First-principles data

1. NbPd4Ta (space group Cmmm): r²SCAN volume of the unit cell 190.1 Å³, number of formula units Z 2
2. BC3NiSc3 (space group Cm): PBE volume of the unit cell 186.8 Å³, number of formula units Z 2
3. CoRuSi2 (space group P21): PET-OMat-S (machine-learned potential) volume of the unit cell (Z = 2) 97.02 Å³
4. C3Si2Ti (space group P3m1): PBEsol volume of the unit cell 64.06 Å³, number of formula units Z 1, volume per atom 10.68 Å³
5. Al4FeMnN6 (space group R3m): r²SCAN volume of the unit cell (hexagonal axes) 381.6 Å³, number of formula units Z 3
6. mercury tungstate (HgWO4) (space group C2/c): r²SCANh volume of the unit cell (24 atoms) 326.4 Å³, volume per atom 13.60 Å³
7. As3ScSe6 (space group Cm): r²SCAN+rVV10 volume of the unit cell 488.0 Å³, number of atoms in the cell 20
8. AuGa3Ge2Sc3 (space group P-62m): HSE06 volume of the unit cell 163.0 Å³, number of atoms in the cell 9, volume per atom 18.11 Å³
9. Ag2Au4Ba3Mg2 (space group P-3m1): r²SCAN volume of the unit cell (11 atoms) 316.5 Å³
10. copper dichromate (CuCr2O7) (space group P21): r²SCAN+U volume of the unit cell 268.8 Å³, number of formula units Z 2
11. Cs4AgAuBi2 (space group C2/m): PBEsol volume of the unit cell (Z = 2) 673.0 Å³
12. Mo2SSe3 (space group P3m1): rev-vdW-DF2 volume of the unit cell 120.5 Å³, number of formula units Z 1
13. HfO6Pb2Sr (space group F-43m): AM05 volume of the unit cell (Z = 4) 581.3 Å³, volume per atom 14.53 Å³
14. LaAuZn2 (space group F-43m): r²SCAN volume of the unit cell 337.0 Å³, number of atoms in the cell 16, volume per atom 21.06 Å³
15. strontium hexafluorosilicate (SrSiF6) (space group R-3): r²SCAN volume of the unit cell (hexagonal axes) 278.9 Å³, number of formula units Z 3
16. CuInSe3Sr (space group Cmcm): PET-OMat-S (machine-learned potential) volume of the unit cell (24 atoms) 577.9 Å³